Within r2SCAN, D019 SnNi₃(10-11) (outermost layer 2 Ni, subsurface NiSn) is found to have a work function of 4.39 eV. Within rMS-RPBEl, vanadium molybdenum chromium carbide (VMoCr₂C₂) (Pm) is found to have a volume of 10.7 Å³ per atom.